{"compound": "MnAgKCl4", "space_group": "P2_1/m", "method": "r2SCAN+U+rVV10", "energy above hull [meV/atom]": 81, "density [g/cm³]": 3.19}
{"compound": "LuK3P2", "space_group": "Ibam", "method": "r2SCAN+rVV10", "energy above hull [meV/atom]": 21, "cohesive energy [eV/atom]": 3.23, "density [g/cm³]": 3.00}
{"compound": "Bi2Ba6AsN", "space_group": "P2_1/c", "method": "r2SCAN+rVV10", "energy above hull [meV/atom]": 80, "cohesive energy [eV/atom]": 3.73, "density [g/cm³]": 5.67, "formation energy with spin-orbit coupling [eV/atom]": -1.093}
{"compound": "GaLiFr2F6", "space_group": "P-3m1", "method": "DFT (r2SCAN)", "energy above hull [meV/atom]": 0.0, "density [g/cm³]": 5.91, "formation energy with spin-orbit coupling [eV/atom]": -3.047}
{"compound": "LaKS4", "space_group": "P4/nbm", "method": "r2SCAN+rVV10", "energy above hull [meV/atom]": 18, "cohesive energy [eV/atom]": 4.40, "density [g/cm³]": 3.42}
{"compound": "C16H10CuF6N2O2", "space_group": "P-1", "method": "r2SCAN+rVV10", "energy above hull [meV/atom]": 305, "cohesive energy [eV/atom]": 5.10, "density [g/cm³]": 1.99}
{"compound": "GeV2I6", "space_group": "C2/m", "method": "r2SCAN+U+rVV10", "energy above hull [meV/atom]": 5, "density [g/cm³]": 5.13, "formation energy with spin-orbit coupling [eV/atom]": -0.596}
{"compound": "KRbSe3", "space_group": "Cmc2_1", "method": "r2SCAN+rVV10", "energy above hull [meV/atom]": 0.0, "cohesive energy [eV/atom]": 2.94, "density [g/cm³]": 3.83}
{"compound": "Mn2Ba2OSe2F2", "space_group": "I4/mmm", "method": "DFT (r2SCAN)", "energy above hull [meV/atom]": 0.0, "cohesive energy [eV/atom]": 4.82, "density [g/cm³]": 5.54}
{"compound": "FeTlLiCl5", "space_group": "C2/c", "method": "r2SCAN+U+rVV10", "energy above hull [meV/atom]": 44, "density [g/cm³]": 3.52, "formation energy with spin-orbit coupling [eV/atom]": -1.287}
{"compound": "Bi2TbTl3S6", "space_group": "C2/m", "method": "r2SCAN+rVV10", "remark": "4f levels left out", "energy above hull [meV/atom]": 0.0, "density [g/cm³]": 7.22, "formation energy with spin-orbit coupling [eV/atom]": -0.835}
{"compound": "InSrLiAs2", "space_group": "C2/m", "method": "r2SCAN+rVV10", "energy above hull [meV/atom]": 81, "cohesive energy [eV/atom]": 3.33, "density [g/cm³]": 4.61}
{"compound": "Ce2LiHO3", "space_group": "Immm", "method": "DFT (r2SCAN)", "energy above hull [meV/atom]": 1, "cohesive energy [eV/atom]": 5.66, "density [g/cm³]": 6.70}
{"compound": "SrHfTe3", "space_group": "C2/m", "method": "r2SCAN+rVV10", "energy above hull [meV/atom]": 97, "cohesive energy [eV/atom]": 4.54, "density [g/cm³]": 5.92, "formation energy with spin-orbit coupling [eV/atom]": -1.300}
{"compound": "Rb2NaHoF6", "space_group": "I4/m", "method": "DFT (r2SCAN)", "remark": "4f levels left out", "energy above hull [meV/atom]": 0.0, "density [g/cm³]": 4.61}
{"compound": "MgRb2GeBr6", "space_group": "Fm-3m", "method": "r2SCAN+rVV10", "energy above hull [meV/atom]": 41, "cohesive energy [eV/atom]": 3.12, "density [g/cm³]": 3.96}